Calculated properties

[r2SCAN meta-GGA] TiOF (P4/mmm): spectral width of the transparent region above the lowest plasmon frequency = 1.99 eV, width of the hyperbolic energy window = 0.71 eV, C* (CIE L*C*h) = 31, lightness index L* = 75, CIELAB red–green component = 3, b* value = 31
[r2SCAN meta-GGA] Cs2 O1 Rb4 (I4/mmm, No. 139): spectral width of the transparent region above the lowest plasmon frequency = 2.70 eV, width of the hyperbolic energy window = 0.00 eV, C* (CIE L*C*h) = 34, lightness index L* = 64, CIELAB red–green component = 6, b* value = 34
[r2SCAN meta-GGA] rock-salt ScS (Fm-3m): spectral width of the transparent region above the lowest plasmon frequency = 0.77 eV, width of the hyperbolic energy window = 0.00 eV, C* (CIE L*C*h) = 38, lightness index L* = 85.5, CIELAB red–green component = -5, b* value = 38